Calculated properties

Crystal  Space group  Method  Result
Ti7Rh  Immm  r²SCAN  E above hull 48 meV/atom; cohesive energy Ec 4.98 eV/atom; density of states at the Fermi level 1.07 per eV per atom; bare linear specific-heat coefficient γb 20.08 mJ/(mol K²); crystallographic density Dx 5.50 g/cm3
CsCl-type CaPd  Pm-3m  GGA-PBEsol  average linear CTE at 300 K 18.68 ppm/K; macroscopic Grüneisen parameter at 300 K 1.842; constant-pressure heat capacity at 300 K 50.14 J/(mol K); third-law entropy at 298.15 K 83.12 J/(mol K)
Hf4TiC5  I4/m  r²SCAN  constant-volume heat capacity (Cv, 50 K) 27 J/(mol K); constant-volume heat capacity (Cv, 100 K) 78 J/(mol K); constant-volume heat capacity (Cv, 200 K) 145 J/(mol K); constant-volume heat capacity (Cv, 298 K) 186 J/(mol K); constant-volume heat capacity (Cv, 600 K) 230 J/(mol K); constant-volume heat capacity (Cv, 1000 K) 242 J/(mol K)
cobalt gallium boride Co₂₁Ga₂B₆  Fm3̄m  r²SCAN  equilibrium volume at 300 K 9.84 A^3/atom; density at 300 K 8.39 g/cm3; static bulk modulus B0 229 GPa; Cel 20 J/(mol K)